Calculated properties

## α-O (space group C2/m), started as C2/m
rVV10 results
magnetic moment: 1.00 μB/atom

## Cu$_{2}$HgSiTe$_{3}$S (space group Pc)
PET-MAD-S 1.6+D3(BJ) (machine-learned potential) results
minimum optical phonon frequency ω$_{min}$ at the Γ point (imaginary modes negative): 25.30 cm-1

## diamond (C), Co$_{\mathrm{i}}$ defect
r²SCAN with HSE06 band edges results
no-phonon line energy for hole trapping by the defect in charge state -1: 2.68 eV
emission FWHM at 300 K for hole capture in charge state -1: 0.13 eV

## Pd$_{2}$ZnAl$_{3}$ (space group P4/mmm)
r2SCAN results
interband contribution to ε$_{2}$ at 0.5 eV: 57
interband contribution to ε$_{2}$ at 0.75 eV: 58
interband contribution to ε$_{2}$ at 1 eV: 49
interband contribution to ε$_{2}$ at 1.25 eV: 49
interband contribution to ε$_{2}$ at 1.5 eV: 33
interband contribution to ε$_{2}$ at 2 eV: 24

## Nb$_{2}$PdS$_{6}$ (space group C2/m), (20$\bar{1}$) surface plane, terminated by S over 2 S
r²SCAN+rVV10 results
surface energy per unit area: 0.20 J/m²

## LaCO (space group C2/m), n-type carriers
HSE06 + spin-orbit coupling results
thermopower S with 1e+18 carriers/cm³ at 300 K: -632 μV/K
thermopower S with 1e+19 carriers/cm³ at 300 K: -434 μV/K
thermopower S with 1e+20 carriers/cm³ at 300 K: -240 μV/K
thermopower S with 1e+21 carriers/cm³ at 300 K: -70 μV/K

## Ag8In2Sn (space group C2/m)
r2SCAN results
optical absorption per unit volume of a small spherical particle in water between 400 and 700 nm: 16 μm²/μm³
optical absorption per unit volume of a small spherical particle in water between 700 and 1350 nm: 2.7 μm²/μm³

## chalcopyrite ZnSnP2 (space group I-42d), +3% uniaxial strain along [110], other dimensions held
HSE06 results
calculated electronic band gap: 1.45 eV
measured: unstrained ZnSnP2 (chalcopyrite, I-42d): band gap 1.66 eV (at Γ)